Simulation summary

1. cubic V₆PdGa (space group Pm3̄): r²SCAN E_hull 21 meV atom⁻¹, energy of cohesion 4.57 eV atom⁻¹, N(EF) 1.02 per eV per atom, bare electronic specific heat coefficient γ 19.28 mJ/(mol K²), mass density 7.26 g cm⁻³
2. tetragonal Sr₂Cu₃GaGe₄ (space group P4̄m2): r²SCAN E_hull 18 meV atom⁻¹, energy of cohesion 3.75 eV atom⁻¹, N(EF) 0.33 per eV per atom, bare electronic specific heat coefficient γ 7.7 mJ/(mol K²), mass density 6.39 g cm⁻³